DFT results

Compound  Space group  Method  Cell volume V [Å³]  Number of atoms in the cell  Volume per atom [Å³]
C3 Ta1 Zr2  No. 71  PET-OMAD-S (machine-learned potential)  144.2  12  12.02